DFT results

| Crystal | Space group | Theory | Volume of the unit cell [Å³] | Number of formula units Z | Volume per atom [Å³] |
|---|---|---|---|---|---|
| TiPdPt | P6_3/mmc | PBEsol | 90.42 | 2 | 15.07 |